First-principles data

We ran r²SCAN on the barium nickel sulfide Ba$_6$Ni$_{25}$S$_{27}$ (space group Pm$\bar{3}$m, no. 221) and found that its ρ$_{calc}$ is 5.21 g cm⁻³, its energy above the lowest-energy combination of other phases is 41 meV per atom, its cohesive energy is 4.42 eV/atom and its total DOS at the Fermi energy is 0.72 per eV per atom.

When SrO2·8H2O (space group P2/c) is calculated with HSE06, the calculated E$_{gap}$ is 5.6 eV.

When chondrodite (Mg$_5$Si$_2$O$_8$F$_2$) is calculated with r²SCAN (remark: without LO-TO splitting), the ω$_{max}$(Γ) is 989 cm^-1.

When ordered Na$_{0.25}$Li$_{0.75}$N$_3$ (space group C2/m, no. 12) is calculated with r2SCAN+D3(BJ), the conduction-band effective mass is 1.22 mₑ.

We ran r²SCAN on Ti$_2$Al$_2$WRu$_3$ intermetallic (space group P4mm, no. 99) and found that its average volume per atom is 14 Å3/atom.

When SrPuO$_8$Se$_2$ (space group P$\bar{1}$, no. 2) is calculated with r²SCAN, the conduction-band effective mass is 39.00 mₑ.

When the titanium tungsten carbide Ti$_5$WC$_5$ (space group C2/m, no. 12) is calculated with r²SCAN, the formation enthalpy is -0.8 eV/atom.

We ran PET-MAD-S 1.6 (machine-learned potential) on the sodium hafnium fluoride Na$_2$HfF$_6$ (space group P$\bar{6}$2m, no. 189) and found that its average volume per atom is 11 Å3/atom.

We ran r²SCAN on the thulium cobalt silicide Tm$_3$CoSi$_2$ (space group Pnma, no. 62) (remark: 4f moments left out) and found that its maximum local moment m$_{max}$ is 0.69 μ_B, its μ_0M_s is 0.02 T, its absolute DOS spin polarization at E$_F$ is 46 % and its energy change from FM to the most stable non-FM ordering is 10 meV per magnetic atom.

When Co$_2$Al intermetallic (space group Cmmm, no. 65) is calculated with r²SCAN (remark: metallic, and in good metals electrons carry most of the heat), the K/μ is 1.67, the longitudinal sound velocity v$_L$ is 6.90 km/s, the shear-wave speed c$_s$ is 3.98 km/s, the mean sound speed is 4.42 km/s, the Debye temperature θ$_D$ is 585 K and the minimum lattice thermal conductivity κ$_{min}$ is 1.6 W/m-K.

We ran r²SCAN on the rubidium chromium arsenide Rb$_2$Cr$_3$As$_3$ (space group Amm2, no. 38) and found that its ħω_p is 1.40 eV, its v$_F$,rms is 3.02 ×10⁵ m/s, its ρλ is 79.4 ×10⁻¹⁶ Ω m², its smallest intraband plasma frequency is 0.20 eV, its highest plasma frequency ω$_p$ in any direction is 2.28 eV and its resistivity–mean free path product along the best axis is 32.8 ×10⁻¹⁶ Ω m².

When V$_6$CN$_2$ (space group P312, no. 149) is calculated with HSE06, the bulk elastic modulus is 302 GPa.

When mobile electrons in wurtzite-stannite CdCu$_2$GeS$_4$ is calculated with HSE06 + spin-orbit coupling, the thermoelectric power (TEP) at 600 K with doping of 1e+18 per cubic centimetre is -371 μV K⁻¹, the thermoelectric power (TEP) at 600 K with doping of 1e+19 per cubic centimetre is -186 μV K⁻¹ and the thermoelectric power (TEP) at 600 K with doping of 1e+20 per cubic centimetre is -61 μV K⁻¹.

When BaPd3Ga2 (space group P6/mmm) is calculated with BEEF-vdW, the average volume per atom is 20 Å3/atom.

We ran r²SCAN on Ca3BiO3Cl3 (space group Pnma) and found that its average self-force constant of Ca is 106 N/m, its average self-force constant of Bi is 308 N/m, its average self-force constant of O is 169 N/m and its average self-force constant of Cl is 49 N/m.

We ran r2SCAN shifted to the HSE06 gap on the strontium magnesium tungsten oxide Sr$_2$MgWO$_6$ (space group I4/m, no. 87) and found that its direct absorption onset at α = 1 μm⁻¹ is 4.71 eV, its calculated energy difference ΔE (absorption onset minus band gap) is 0.23 eV, its direct absorption onset at α = 10 μm⁻¹ is 5.06 eV, its direct optical absorption coefficient α at λ = 589 nm is 0.00 per μm and its ideal solar cell efficiency for a 0.5 μm thick absorber with direct absorption only is 0.0 %.

We ran r²SCAN on the (311) surface of Fe6Ga (space group C2/m) and found that its work function is 4.7 eV.

When TiMnCo$_2$ intermetallic (space group P4/mmm, no. 123) is calculated with GGA-PBEsol, the average DOS within approximately ±0.2 eV of the Fermi level is 0.532 states/eV per atom, the average v$_F$ is 2.901 10⁵ m/s, the spin polarization near the Fermi level is 0.17 %, the maximum spin magnetic moment on a single atom is 3.020 μ_B, the magnetocrystalline anisotropy K per atom (K > 0 for an easy axis) is 0.004 meV per atom and the magnetocrystalline anisotropy energy per unit volume (positive values favor an easy axis) is 0.052 MJ/m³.

When Sb$_4$O$_6$I (space group C2/m, no. 12) is calculated with r2SCAN+rVV10 (remark: elastically unstable), the C$_{46}$ is 2.9 GPa.

When LuZr3 (space group P-6m2) is calculated with GGA-PBEsol, the bulk elastic modulus is 83 GPa.

We ran r2SCAN+rVV10 on the rubidium lead plutonium chloride RbPb$_2$PuCl$_8$ (space group Pmmm, no. 47) and found that its effective density of states in the valence band at room temperature is 3.9e+20 per cm³, its spacing between the uppermost valence band and the next one of like spin is 0.28 eV and its energy separation between the spin-up and spin-down valence-band maxima is 1.67 eV.

When LaGaO3/Sr0.5Pb0.5TiO3 on SrTiO3(001) is calculated with a dielectric-dependent hybrid + spin-orbit coupling (remark: this method failed a lab check: barrier for electrons), the conduction band offset (Sr$_{0.5}$Pb$_{0.5}$TiO$_3$ relative to LaGaO$_3$) is -2.066 eV.

We ran r²SCAN on Fe$_5$Co$_4$ intermetallic (space group I4/mmm, no. 139) and found that its ρ$_{calc}$ is 8.33 g cm⁻³, its energy above the lowest-energy combination of other phases is 53 meV per atom, its cohesive energy is 4.85 eV/atom and its total DOS at the Fermi energy is 0.43 per eV per atom.

We ran r²SCAN on the (0 0 1) facet of barium gadolinium cobalt oxide BaGdCo$_2$O$_5$ (space group P4/mmm, no. 123) (Co termination above 2 O and, on the other side, BaO termination above Co) and found that its averaged surface energy E$_{surf}$ is 0.84 J m⁻² and its isotropic part of the mean tensile surface stress is 1.8 N/m.